DFT results

Formula  Symmetry  Method  Result
Zr2Ni5Ir  Pbam  r²SCAN  E above hull 13 meV/atom; cohesive energy of the solid 5.71 eV/atom; DOS at the Fermi level 0.50 per eV per atom; band-structure Sommerfeld coefficient γ_band 9.52 mJ/(mol K²); density 10.4 g/cm³; formation energy E_f calculated with spin–orbit coupling (SOC) -0.485 eV/atom
BaCa₆Mg₂ intermetallic  C2/m, monoclinic  r²SCAN  E above hull 34 meV/atom; cohesive energy of the solid 2.01 eV/atom; DOS at the Fermi level 1.00 per eV per atom; band-structure Sommerfeld coefficient γ_band 21.24 mJ/(mol K²); density 1.94 g/cm³
YPt₂CuSi₂ (yttrium platinum copper silicide)  P3̄m1, trigonal  r²SCAN  E above hull 81 meV/atom; cohesive energy of the solid 5.68 eV/atom; DOS at the Fermi level 0.46 per eV per atom; band-structure Sommerfeld coefficient γ_band 6.42 mJ/(mol K²); density 10.01 g/cm³; formation energy E_f calculated with spin–orbit coupling (SOC) -0.881 eV/atom
Ca₃Cu intermetallic  P4/mmm, tetragonal  r²SCAN  E above hull 70 meV/atom; cohesive energy of the solid 2.53 eV/atom; DOS at the Fermi level 0.93 per eV per atom; band-structure Sommerfeld coefficient γ_band 8.72 mJ/(mol K²); density 2.40 g/cm³
Sr₂AgSn intermetallic  P4/mmm, tetragonal  r²SCAN  E above hull 114 meV/atom; cohesive energy of the solid 2.91 eV/atom; DOS at the Fermi level 0.40 per eV per atom; band-structure Sommerfeld coefficient γ_band 3.76 mJ/(mol K²); density 5.35 g/cm³; formation energy E_f calculated with spin–orbit coupling (SOC) -0.479 eV/atom
C1 P2 Ru2 Sr2  C2/m, monoclinic  r²SCAN  E above hull 30 meV/atom; cohesive energy of the solid 5.17 eV/atom; DOS at the Fermi level 0.53 per eV per atom; band-structure Sommerfeld coefficient γ_band 8.82 mJ/(mol K²); density 5.64 g/cm³
GdAgSn  P63mc  r²SCAN  E above hull 0.0 meV/atom; cohesive energy of the solid 4.02 eV/atom; DOS at the Fermi level 0.12 per eV per atom; band-structure Sommerfeld coefficient γ_band 0.81 mJ/(mol K²); density 8.78 g/cm³; formation energy E_f calculated with spin–orbit coupling (SOC) -0.639 eV/atom
K₂PtPuO₆ (potassium platinum plutonium oxide)  Fm3̄m, cubic  r²SCAN  E above hull 67 meV/atom; cohesive energy of the solid 4.65 eV/atom; DOS at the Fermi level 0.23 per eV per atom; band-structure Sommerfeld coefficient γ_band 5.5 mJ/(mol K²); density 7.54 g/cm³; formation energy E_f calculated with spin–orbit coupling (SOC) -1.917 eV/atom
Cu₃GaGe (copper gallium germanide)  Pmmn, orthorhombic  r²SCAN  E above hull 89 meV/atom; cohesive energy of the solid 3.67 eV/atom; DOS at the Fermi level 0.26 per eV per atom; band-structure Sommerfeld coefficient γ_band 3.10 mJ/(mol K²); density 8.04 g/cm³
RbMo₆Se₇ (rubidium molybdenum selenide)  R3̄, rhombohedral  r²SCAN  E above hull 9 meV/atom; cohesive energy of the solid 4.47 eV/atom; DOS at the Fermi level 0.35 per eV per atom; band-structure Sommerfeld coefficient γ_band 11.3 mJ/(mol K²); density 5.99 g/cm³
C2 P1 V3  P6₃/mmc, hexagonal  r²SCAN  E above hull 60 meV/atom; cohesive energy of the solid 6.10 eV/atom; DOS at the Fermi level 0.67 per eV per atom; band-structure Sommerfeld coefficient γ_band 9.54 mJ/(mol K²); density 5.58 g/cm³
Ba₂AgGa₇ intermetallic  P4̄m2, tetragonal  r²SCAN  E above hull 7 meV/atom; cohesive energy of the solid 3.15 eV/atom; DOS at the Fermi level 0.34 per eV per atom; band-structure Sommerfeld coefficient γ_band 7.9 mJ/(mol K²); density 6.40 g/cm³